Calculated properties

We ran PET-OMat-S (machine-learned potential) on Mg$_{2}$Cd$_{4}$SeTe$_{5}$ in P3m1 (remark: without LO-TO splitting) and found that its highest Γ-point phonon frequency is 285 1/cm. We ran DFT-r2SCAN on dilute-limit Zr incorporation in Co$_{3}$NiSi$_{8}$ in Pm-3m (remark: it replaces Si) and found that its solution energy E$_{sol}$ at solute saturation is 2.53 eV, its volume change is 13.2 Å³ per solute atom and its binding energy E$_{b}$ of the most strongly bound adjacent solute–vacancy pair is 1.03 eV.